Calculated properties

HSE12 gives monoclinic Co2Pt3Ni4 (C2/m) a cell volume V (18 atoms) of 241.6 Å³. PBEsol gives Co6NiGe4 (P3m1) a cell volume V of 130.1 Å³ and a number of atoms in the cell of 11. r2SCAN+U predicts that tetragonal spinel iron chromite has a cell volume V of 296.2 Å³ and a number of formula units Z of 4. PET-OMAD-S (machine-learned potential) predicts that Ti3CoPt2Si3 (P3m1) has a cell volume V of 144.4 Å³ and a number of formula units Z of 1. SevenNet-l3i5 (machine-learned potential) predicts that hexagonal ScRhSi (P-62m) has a cell volume V of 142.9 Å³ and a number of formula units Z of 3. PBE gives zinc-blende gallium arsenide (F-43m) a cell volume V of 192.0 Å³, a number of atoms in the cell of 8 and a volume per atom of 24.00 Å³. r²SCAN gives tetragonal Y4InSe2S (I4/mmm) a cell volume V of 397.4 Å³ and a number of formula units Z of 2. r²SCAN gives orpiment (As2S3) (P21/c) a cell volume V of 514.2 Å³, a number of formula units Z of 4 and a volume per atom of 25.71 Å³. LDA gives orthorhombic Li2NiAs2 (Cmcm) a cell volume V of 310.1 Å³ and a number of formula units Z of 4. rev-vdW-DF2 predicts that rhombohedral PdAs2Te2 (R-3m) has a cell volume V (hexagonal axes) of 353.1 Å³ and a number of formula units Z of 3. PBEsol predicts that Sc2NiAlO6 (R3) has a cell volume V (hexagonal axes, 30 atoms) of 297.7 Å³. r²SCAN predicts that orthorhombic MgMnSe2 (P222_1) has a cell volume V of 324.2 Å³ and a number of formula units Z of 4. r2SCANh predicts that beta-cobalt sulfate has a cell volume V of 271.2 Å³, a number of atoms in the cell of 24 and a volume per atom of 11.30 Å³. RPBE predicts that olivine-type Mg2GeSe4 has a cell volume V (Z = 4) of 718.2 Å³. r2SCAN+rVV10 gives monoclinic Zn3SeS2 (Cc) a cell volume V (24 atoms) of 487.9 Å³ and a volume per atom of 20.33 Å³. vdW-DF2 gives tetragonal YTiRuAg (P4mm) a cell volume V (Z = 1) of 80.81 Å³. LDA gives trigonal Hg2SSe (P3m1) a cell volume V of 105.9 Å³, a number of formula units Z of 1 and a volume per atom of 26.48 Å³. r²SCAN gives orthorhombic EuLu2O4 (Cmcm) a cell volume V of 389.2 Å³ and a number of formula units Z of 4. SevenNet-0 (machine-learned potential) gives rhombohedral Ag6TeS6 (R-3m) a cell volume V (hexagonal axes, 39 atoms) of 856.6 Å³ and a volume per atom of 21.96 Å³. r²SCAN predicts that cubic CoRh3C (Pm-3m) has a cell volume V (Z = 1) of 63.65 Å³. PET-OMAD-S (machine-learned potential) gives NaIn2SbTe2 (I-4m2) a cell volume V (Z = 2) of 443.3 Å³. MACE-MPA-0+D3(BJ) (machine-learned potential) gives tetragonal Cu2MgGeTe4 (I-4) a cell volume V of 449.3 Å³ and a number of atoms in the cell of 16. r2SCAN+D3(BJ) predicts that trigonal CdHgSSe (P3m1) has a cell volume V of 108.5 Å³, a number of formula units Z of 1 and a volume per atom of 27.12 Å³. vdW-DF3-opt2 gives Cd12Ge17B8O58 (P-4) a cell volume V (95 atoms) of 1066 Å³.